Computed values

KNaNb2O6 (potassium sodium niobium oxide) (space group Cm) / PBEsol / lattice constant a: 8.066 Å / lattice parameter b: 7.867 Å / length of lattice vector c: 3.966 Å / density: 4.538 g cm⁻³ / ⟨d_NN⟩: 2.046 Å / conventional unit cell angle β: 90.26 degrees; vs experimental value: K0.5Na0.5NbO3 (alloy, monoclinic perovskite): density 4.54 g/cm³ (ceramic, X-ray density, X-ray diffraction)
Bi2Ti2O7 (bismuth titanium oxide) (space group C2/m), Nb_Ti defect / DD-RSH-CAM / E(0/1+) - E_VBM: 3.85 eV / E_CBM - E(0/1+): 0.64 eV / E(3-/2-) - E_VBM: 4.29 eV / E_CBM - E(3-/2-): 0.20 eV